Computed values

Compound & Space group & System & Theory & Remark & Surface IP (DD-RSH-CAM) [eV] & Surface electron affinity (EA) from the DD-RSH-CAM hybrid functional [eV] \\
\hline
Ba(BrO$_3$)$_2$·H$_2$O & C2/c & (20$\bar{1}$) facet & DD-RSH-CAM, as a correction to r2SCAN+rVV10 & about 0.3 eV less on a face of like energy & 9.77 & 1.42 \\